Computed values

Task: estimate the r2SCAN result for GdRh2GeSi (No. 129).
Answer: unit cell volume (10 atoms) 169.9 Å³

Task: estimate the PBEsol result for Pt3PdGeSi3 (No. 6).
Answer: unit-cell volume 121.5 Å³ and number of formula units Z 1

Q: What does r2SCAN+rVV10 give for Tl2PrScTe4 (No. 10)?
A: The unit-cell volume (Z = 1) is 270.4 Å³.

Task: estimate the r2SCAN result for VW (No. 65).
Answer: volume of the conventional unit cell 58.40 Å³ and number of atoms in the cell 4